Calculated properties

Nb3S2 (I4/mmm) was studied in rVV10, where its unit cell volume equals 182.2 Å³ and its number of atoms in the cell equals 10. Cu2ZnO4 (Fd-3m) was studied in DFT-r2SCAN, where its unit cell volume (Z = 8) equals 565.0 Å³. InAu3O2 (Pmma) was studied in DFT-r2SCAN, where its unit cell volume (12 atoms) equals 231.4 Å³ and its volume per atom equals 19.28 Å³. Within DFT-r2SCAN, Ru2CuAl (Fm-3m) is found to have a unit cell volume of 207.5 Å³ and a number of formula units Z of 4.